Calculations on Ba3Ag3Al8 [Immm] with r²SCAN yield an average net Bader charge per Ba atom of 1.15 e, an average net Bader charge per Ag atom of -1.59 e and an average net Bader charge per Al atom of 0.16 e.
Calculations on FeCoSi [P63/mmc] (in the FeCoGa lattice) with EV93 yield a density of states within about 0.2 eV of the Fermi energy of 1.003 states/eV per atom, a spin polarization near E_F of -46.70 % and a max. atomic spin moment m_s of 2.495 Bohr magnetons.
With HSE06, we obtain for the H–vacancy complex (H(i)–V(Zn)) in wurtzite ZnO [P63mc] a magnetic moment (q = +1) of 2 Bohr magnetons, a magnetic moment (q = 0) of 1 Bohr magnetons and a magnetic moment (q = -1) of 0 Bohr magnetons.
With r²SCAN, we obtain for Cd2AuSbS4 [P-3m1] a heat of formation of -0.47 eV/atom.
Calculations on AgCu3Co4O12 [Im-3] with r²SCAN+U yield a site-projected magnetic moment of Ag of 0.30 Bohr magnetons, a site-projected magnetic moment of Cu of 0.02 Bohr magnetons, a site-projected magnetic moment of Co of 0.04 Bohr magnetons and a site-projected magnetic moment of O of 0.12 Bohr magnetons.
With HSE06 with spin–orbit coupling, we obtain for the InAlP (12.5% In)/GaP interface (substrate: GaP(001)) a CBO (GaP relative to In0.125Al0.875P) of 0.541 eV, a VBO (In0.125Al0.875P relative to GaP) of -0.416 eV, a calculated bandgap of In0.125Al0.875P of 2.093 eV and a calculated bandgap of GaP of 2.218 eV.
Calculations on Ca2PtAu3Al4 [P-4m2] with r²SCAN yield a mean atomic volume of 19.8 Å3/atom.
With r²SCAN+rVV10, we obtain for Ba2IrN [P4/mmm] a DOS at E_F of 0.75 per eV per atom.
Calculations on Fe5GeSi4 [P212121] (double counting: fixed, bands: pbesol, kelvin: 600) with PBEsol+DMFT at 600 K with a fixed double counting, paramagnetic yield a PM-state E_gap (DMFT) of 0.0 eV, a correlation-induced mass enhancement calculated with DMFT of 1.65, a DMFT Sommerfeld coefficient C_el/T per formula unit of 39.9 mJ/(mol K²), a maximum single-axis long-lived local moment of the paramagnetic phase from DMFT of 0.48 Bohr magnetons and a largest DMFT instantaneous on-site magnetic moment (z component) of 1.70 Bohr magnetons.
With r²SCAN, we obtain for Y3RhPt2Zn2In [Amm2] (remark: metallic, and in good metals electrons carry most of the heat) a Pugh's ductility index (B/G) of 3.45, a P-wave velocity V_P of 4.03 km s⁻¹, a shear wave velocity of 1.84 km s⁻¹, a v_m of 2.08 km s⁻¹, a Debye temperature of 228 K and a theoretical minimum κ_L of 0.58 W/m·K.
Calculations on ScHfGaGe3 [Amm2] with r²SCAN yield a DOS at E_F of 0.37 per eV per atom.
With r²SCAN+rVV10, we obtain for Bi3InS6 [Cmc21] (remark: without LO-TO splitting) a highest Γ-point phonon frequency of 337 1/cm.
With r²SCAN, we obtain for ZnTiO3 [Cmc21] a high-frequency relative permittivity of 5.49, an ionic dielectric constant of 117, an optical index n of 2.34, a birefringence δ of 0.157, a sub-bandgap reflectance of 0.161 and a clamped-ion polarisability of 7.54 Å³ per formula unit.
With HSE06, we obtain for NaLaIn2Cl6 [R3] a calculated lowest direct band-gap energy E_dir of 4.721 eV, a directionally averaged hole effective mass (harmonic mean) of 5.408 m_e, an isotropic shear modulus μ (Hill approximation) of 5.20 GPa, a modulus of elasticity (Hill average) of 13.74 GPa, a C11 of 22.98 GPa and a C12 of 13.98 GPa.
With r²SCAN, we obtain for MgGa2S4(110) [C2/c] (terminated by S (out of GaS), with Ga (out of GaS), S (out of GaS), Ga (out of GaS) and S beneath) a mean in-plane tensile surface stress of 0.4 N/m.
Calculations on FeB [Pnma] (on the lattice of VB) with HSE06 (remark: doubtful) yield a lowest zone-centre optic mode frequency (negative when imaginary) of 182.7 1/cm.
Calculations on Fe6GaGe [P4/mmm] with r²SCAN yield a R at λ = 450 nm of 52 %, a R at λ = 550 nm of 66 %, a R at λ = 633 nm of 69 % and a R at λ = 650 nm of 68 %.
With r²SCAN+U, we obtain for Ba3NiTa2O9(10-11) [P-3m1] (terminated by half a layer of NiO2, with BaO beneath, from the bulk band edges) a conduction band minimum below the vacuum level of 1.66 eV.
With r²SCAN, we obtain for SrMn2S4 [Fdd2] (600 K) a κ_ph of 1.3 W/m·K, a κ_L (isotopically pure) of 1.3 W/m·K, a polycrystalline lattice thermal conductivity (100 nm grain size) of 1.0 W/m·K, a thermal diffusivity due to phonons of 0.69 mm²/s, a ρc_v of 1.84 MJ/(m³ K) and a heat-capacity-weighted mean anharmonic linewidth relative to frequency (%) of 4.5.
With r²SCAN, we obtain for Au5GaAl [Imma] an average net Bader charge per Au atom of -0.55 e, an average net Bader charge per Ga atom of 0.65 e and an average net Bader charge per Al atom of 2.11 e.
Calculations on CsCuNiCl6 [C2] with HSE06 yield a largest sphere-integrated Ni moment magnitude of 1.67 Bohr magnetons and a largest sphere-integrated Cu moment magnitude of 0.13 Bohr magnetons.
Calculations on Cu2ZnSnS4 [I-42m] with r²SCAN yield a mean coefficient of linear thermal expansion at 100 K of 4.3 ppm/°C, a mean coefficient of linear thermal expansion at 200 K of 8.3 ppm/°C, a mean coefficient of linear thermal expansion at 300 K of 9.7 ppm/°C, a mean coefficient of linear thermal expansion at 400 K of 10.2 ppm/°C, a mean coefficient of linear thermal expansion at 500 K of 10.5 ppm/°C and a mean coefficient of linear thermal expansion at 700 K of 10.7 ppm/°C.
With r²SCAN, we obtain for As on Si's site next to C on O's site in alpha-quartz SiO2 [P3221] (remark: As_Si–C_O can rearrange into a lower defect) a trap level E_t − E_v (0/-) of 4.32 eV.
Calculations on an O vacancy (V(O)) in MgCdO2 [R-3m] with HSE06 (remark: further charges may be stable) yield a trap level E_t − E_v (2+/+) of 2.02 eV, a trap depth E_c − E_t (2+/+) of 0.92 eV, a trap level E_t − E_v (+/0) of 2.21 eV and a trap depth E_c − E_t (+/0) of 0.72 eV.